DFT results

## Zr6RuIr5 [P2/m]
r²SCAN results
wavelength of the dip in R(λ): 400 nm
reflectivity at the dip wavelength: 44 %

## ordered LaSb0.5P0.5 [No. 166]
r2SCAN+rVV10 results
wavelength of the dip in R(λ): 570 nm
reflectivity at the dip wavelength: 30 %

## La4Pd12Sn [No. 229]
r²SCAN results
wavelength of the dip in R(λ): 740 nm
reflectivity at the dip wavelength: 44 %

## BaCuP [No. 187]
r²SCAN results
wavelength of the dip in R(λ): 410 nm
reflectivity at the dip wavelength: 32 %

## Ba3Zn3Ge2 [Cmcm]
r²SCAN results
wavelength of the dip in R(λ): 390 nm
reflectivity at the dip wavelength: 38 %

## NiAuZn4 [C2/m]
r²SCAN results
wavelength of the dip in R(λ): 630 nm
reflectivity at the dip wavelength: 57 %

## Ca2PdCu3As4 [No. 115]
r²SCAN results
wavelength of the dip in R(λ): 550 nm
reflectivity at the dip wavelength: 32 %

## Ba2ZnSn3 [Pmm2]
r²SCAN results
wavelength of the dip in R(λ): 470 nm
reflectivity at the dip wavelength: 39 %

## Y4Pt3Zn [No. 25]
r²SCAN results
wavelength of the dip in R(λ): 560 nm
reflectivity at the dip wavelength: 41 %

## CaZn3 [No. 62]
r²SCAN results
wavelength of the dip in R(λ): 410 nm
reflectivity at the dip wavelength: 59 %

## ordered CoTe1.5Se0.5 [No. 12]
r2SCAN+rVV10 results
wavelength of the dip in R(λ): 690 nm
reflectivity at the dip wavelength: 49 %

## Sc5SbTe4 [No. 71]
r2SCAN+rVV10 results
wavelength of the dip in R(λ): 720 nm
reflectivity at the dip wavelength: 23 %

## CuAuTe2 [No. 122]
r2SCAN+rVV10 results
wavelength of the dip in R(λ): 450 nm
reflectivity at the dip wavelength: 5 %

## WMoSn [No. 139]
r²SCAN results
wavelength of the dip in R(λ): 420 nm
reflectivity at the dip wavelength: 56 %

## Sc3Rh4Al [No. 166]
r²SCAN results
wavelength of the dip in R(λ): 410 nm
reflectivity at the dip wavelength: 32 %

## ScHf2N2 [No. 71]
r²SCAN results
wavelength of the dip in R(λ): 580 nm
reflectivity at the dip wavelength: 40 %